r²SCAN and r²SCAN+rVV10 gives AuNa<sub>2</sub>Sb in Cmcm, No. 63 a highest polar LO phonon frequency of 211 cm⁻¹.

DFT-r2SCAN gives PbSO3 in P21/m a highest polar LO phonon frequency of 1004 cm⁻¹.